Simulation summary

At the GGA-PBE level, MnSCl (space group Pmmn) shows a unit cell volume of 143.8 Å³ and a number of formula units Z of 2.